First-principles data

RbCuBr<sub>2</sub> (I4/mcm)
functional: r2SCAN+rVV10
magnetic moment: 0.00 μB/formula unit

MgDyAlPb2 (P3m1)
functional: HISS
remark: another spin order may be lower
net moment per formula unit: 4.29 μB

Ga<sub>2</sub>AlVO<sub>6</sub> (C2/c)
functional: r2SCAN+U
magnetic moment: 0.00 μB per formula unit

Sc<sub>2</sub>BiO (P4/nmm)
functional: r²SCAN
magnetic moment per formula unit: 0.00 μB

Na3TbCl6 (R-3)
functional: r²SCAN
remark: 4f moments left out
total spin moment per formula unit: 0.00 μB

GaSe (P3m1)
functional: r2SCAN+D4
magnetic moment: 0.00 μB per formula unit

Zr<sub>2</sub>AgC (R-3m)
functional: r²SCAN
total magnetic moment: 0.66 μB/formula unit

LiCrO<sub>2</sub> (R3m)
functional: r2SCAN+U
net moment per formula unit: 0.00 μB

YCu3O4 (Pm-3n)
functional: r²SCAN
magnetic moment per formula unit: 0.00 μB

Tl<sub>5</sub>Pu<sub>3</sub>O<sub>12</sub> (P-62m)
functional: r²SCAN
magnetic moment: 5.0 μB/formula unit

Mg<sub>2</sub>Ge<sub>2</sub>AsP<sub>3</sub> (C2)
functional: r²SCAN
net moment per formula unit: 0.00 μB

ZrTiCo4 (R-3m)
functional: r²SCAN
total magnetic moment: 4.03 μB per formula unit

Zn<sub>2</sub>Sb<sub>2</sub>S<sub>5</sub> (Pba2)
functional: r2SCAN+rVV10
magnetic moment: 0.00 μB/formula unit

PbFCl-type CaHCl
functional: r²SCAN
total magnetic moment per formula unit: 0.00 μB

Cs<sub>3</sub>Na<sub>3</sub>Se<sub>4</sub>Cl<sub>2</sub> (P-62m)
functional: r²SCAN
total magnetic moment: 0.00 μB/formula unit

monoclinic CuF<sub>2</sub>
functional: vdW-DF2
remark: in its own antiferromagnetic order
total magnetic moment per formula unit: 0.00 μB